{"formula": "BaNa2", "sg": "P63/mmc", "xc": "PBEsol", "volume of the conventional unit cell [Å³]": 523.2, "number of formula units Z": 4}
{"formula": "YScN2", "sg": "P4/nmm", "xc": "r2SCAN", "volume of the conventional unit cell (Z = 2) [Å³]": 105.4, "volume per atom [Å³]": 13.17}
{"formula": "NiRhCu6", "sg": "P4/mmm", "xc": "r2SCAN", "volume of the conventional unit cell [Å³]": 93.12, "number of formula units Z": 1}
{"formula": "V5MnO12", "sg": "C2", "xc": "r2SCANh", "volume of the conventional unit cell [Å³]": 346.7, "number of formula units Z": 2, "volume per atom [Å³]": 9.630}
{"formula": "PrPtSn", "sg": "P-62m", "xc": "r2SCAN", "volume of the conventional unit cell (Z = 3) [Å³]": 210.3}
{"formula": "Tl2O3", "sg": "Ia-3", "xc": "optB88-vdW", "volume of the conventional unit cell [Å³]": 1235, "number of atoms in the cell": 80}
{"formula": "CuHf4Ge", "sg": "I422", "xc": "r2SCAN", "volume of the conventional unit cell (Z = 2) [Å³]": 226.8}
{"formula": "Mg3Y3PtCu2", "sg": "P-62m", "xc": "r2SCAN", "volume of the conventional unit cell [Å³]": 192.8, "number of formula units Z": 1}
{"formula": "W4VSi10", "sg": "Fmmm", "xc": "PBEsol", "volume of the conventional unit cell (Z = 4) [Å³]": 792.4}
{"formula": "Al3C2N", "sg": "P21/m", "xc": "r2SCAN", "volume of the conventional unit cell [Å³]": 534.7, "number of atoms in the cell": 48}
{"formula": "Ti2Ag3NaSe6", "sg": "Cm", "xc": "r2SCAN+rVV10", "volume of the conventional unit cell (24 atoms) [Å³]": 541.0}
{"formula": "SnZr2", "sg": "P63/mmc", "xc": "PBEsol", "volume of the conventional unit cell [Å³]": 128.4, "number of formula units Z": 2}
{"formula": "Fe4EuCaSi4", "sg": "Cmmm", "xc": "MACE-MPA-0 (machine-learned potential)", "volume of the conventional unit cell (Z = 2) [Å³]": 312.8}
{"formula": "orthorhombic OsB2", "xc": "PET-OMAD-S (machine-learned potential)", "volume of the conventional unit cell [Å³]": 54.25, "number of atoms in the cell": 6}
{"formula": "TaNb3P4", "sg": "R-3m", "xc": "r2SCAN", "volume of the conventional unit cell (hexagonal axes) [Å³]": 389.1, "number of formula units Z": 3}
{"formula": "Sn2Ge3Si3", "sg": "R3m", "xc": "LDA", "volume of the conventional unit cell (hexagonal axes) [Å³]": 564.4, "number of formula units Z": 3, "volume per atom [Å³]": 23.51}